Computed values

Na3Ni2SbO6 [C2/m] | r2SCAN | density ρ 5.19 g/cm³ | E_hull (compound itself excluded from the hull) -45 meV per atom | E_coh 4.33 eV/atom
MgMn2Ge2 [I4/mmm] | r2SCAN | density ρ 5.28 g/cm³ | E_hull (compound itself excluded from the hull) 102 meV per atom | E_coh 3.33 eV/atom | N(EF) 0.37 per eV per atom
K3AgO2 [Ibam] | r2SCAN | density ρ 3.50 g/cm³ | E_coh 2.90 eV/atom [measured: K3AgO2 (P212121): density = 3.45 g/cm³ (single crystal)]
NaCoAsO4 [R-3] | r2SCAN | density ρ 3.86 g/cm³ | E_hull (compound itself excluded from the hull) 19 meV per atom | E_coh 4.40 eV/atom
zircon-type LuPO4 | r2SCAN | density ρ 6.52 g/cm³ | E_hull (compound itself excluded from the hull) -177 meV per atom | E_coh 6.44 eV/atom [measured: density = 6.5 g/cm³ (single crystal, Ce-activated)]
ZnAl2ZrN4 [P63mc] | r2SCAN | density ρ 4.87 g/cm³ | E_hull (compound itself excluded from the hull) 25 meV per atom | E_coh 5.54 eV/atom
Ba3Ca3GaBi2 [P-62m] | r2SCAN | density ρ 4.96 g/cm³ | E_hull (compound itself excluded from the hull) 8 meV per atom | E_coh 3.01 eV/atom | N(EF) 0.64 per eV per atom
Mg3S2Se [I-4m2] | PBEsol | density ρ 2.525 g/cm³ | average distance from each atom to its closest neighbor 2.472 Å | lattice parameter a 4.066 Å | cell parameter along the c axis 17.19 Å | mean Mg-site bond distance (CN = 4) 2.488 Å
CsRb2PtGe4 [Pmmn] | r2SCAN+rVV10 | density ρ 5.07 g/cm³ | E_hull (compound itself excluded from the hull) 40 meV per atom | E_coh 3.41 eV/atom | N(EF) 0.21 per eV per atom
KCa7 [Im-3m] | r2SCAN | density ρ 1.46 g/cm³ | E_hull (compound itself excluded from the hull) 101 meV per atom | E_coh 1.83 eV/atom | N(EF) 1.24 per eV per atom
Cd2At2IO9(IO3) [P21] | r2SCAN+D4 | density ρ 6.59 g/cm³
LiSrNbS4 [I-4] | r2SCAN | density ρ 3.00 g/cm³ | E_hull (compound itself excluded from the hull) 42 meV per atom | E_coh 4.63 eV/atom
HgAl2Te4 [P-42m] | r2SCAN+rVV10 | density ρ 5.65 g/cm³ | E_coh 3.05 eV/atom [measured: HgAl2Te4 (phase not stated): density = 5.81 g/cm³ (defect chalcopyrite structure uncertain)]
LiBaMnO3 [Cmcm] | r2SCAN+U | density ρ 5.36 g/cm³
Nd3Mn4Rh9B2 [P6/mmm] | r2SCAN | density ρ 9.17 g/cm³ | E_hull (compound itself excluded from the hull) 12 meV per atom | N(EF) 0.44 per eV per atom
CsNi8Bi8 [Cmmm] | r2SCAN+rVV10 | density ρ 9.09 g/cm³ | E_hull (compound itself excluded from the hull) 142 meV per atom | E_coh 3.48 eV/atom | N(EF) 0.76 per eV per atom
TiGe2N4 [R-3] | r2SCAN | density ρ 4.57 g/cm³ | E_coh 5.10 eV/atom
NaHgP [P63/mmc] | r2SCAN+rVV10 | density ρ 6.31 g/cm³ | E_hull (compound itself excluded from the hull) 71 meV per atom | E_coh 2.08 eV/atom | N(EF) 0.02 per eV per atom
TaNSe [Pmmn] | r2SCAN+rVV10 | density ρ 8.15 g/cm³ | E_coh 6.37 eV/atom
CsBaNiGa [Cmcm] | r2SCAN | density ρ 3.72 g/cm³ | E_coh 2.77 eV/atom | N(EF) 0.865 per eV per atom
Mg4Ru3B5 [C2] | r2SCAN | density ρ 5.14 g/cm³ | E_coh 4.74 eV/atom | N(EF) 0.279 per eV per atom
CaCdGe2O6 [R3] | r2SCAN | density ρ 5.70 g/cm³ | E_hull (compound itself excluded from the hull) 41 meV per atom | E_coh 4.82 eV/atom
WMoCr2Rh6 [Amm2], no spin | r2SCAN | density ρ 12.24 g/cm³ | E_coh 5.42 eV/atom | N(EF) 0.752 per eV per atom
Fe3Zn2Ge [P6/mmm] | r2SCAN | density ρ 6.90 g/cm³ | E_coh 3.38 eV/atom | N(EF) 0.437 per eV per atom
AgRuF6 [P42/mcm] | r2SCAN | density ρ 4.85 g/cm³ | E_hull (compound itself excluded from the hull) 7 meV per atom | E_coh 3.65 eV/atom
Y2ScIr [P21/c] | r2SCAN | density ρ 6.78 g/cm³ | E_hull (compound itself excluded from the hull) 27 meV per atom | E_coh 5.46 eV/atom | N(EF) 1.05 per eV per atom
MnSb2 [I212121] | r2SCAN+rVV10 | density ρ 5.91 g/cm³ | E_hull (compound itself excluded from the hull) 201 meV per atom | E_coh 2.98 eV/atom
ReSiO4 [I41md] | r2SCAN | density ρ 8.05 g/cm³ | E_coh 6.00 eV/atom
TlMnCl4 [R-3] | r2SCAN | density ρ 4.11 g/cm³ | E_hull (compound itself excluded from the hull) 5 meV per atom | E_coh 3.06 eV/atom
CsNiPO4 [Pna21] | r2SCAN+U | density ρ 4.16 g/cm³ | E_hull (compound itself excluded from the hull) 25 meV per atom
NaCl-type HgTe | r2SCAN+rVV10 | density ρ 9.87 g/cm³ | E_hull (compound itself excluded from the hull) 92 meV per atom | E_coh 1.69 eV/atom | N(EF) 0.60 per eV per atom [measured: HgTe (F-43m): cohesive energy = 1.6 eV per atom (298 K); HgTe (coloradoite, F-43m): density = 8.07 g/cm³ (natural mineral, specific gravity)]
Ti4Ni3Cu [Pmm2] | r2SCAN | density ρ 6.61 g/cm³ | E_hull (compound itself excluded from the hull) 41 meV per atom | E_coh 4.87 eV/atom | N(EF) 0.78 per eV per atom